DFT results

## Au2Ni3AgIn2 (No. 21)
PBEsol results
lowest ω_opt(Γ) (< 0 if imaginary): 44.61 1/cm

## Li4ZrIrO6 (No. 5)
r2SCAN results
energy offset ΔE to the next same-spin valence band: 0.24 eV